First-principles data

## rock-salt YAs (No. 225), -1.5% (001) biaxial strain
r2SCAN meta-GGA results
remark: doubtful
Drude ħω_p (ab-plane component): 1.931 eV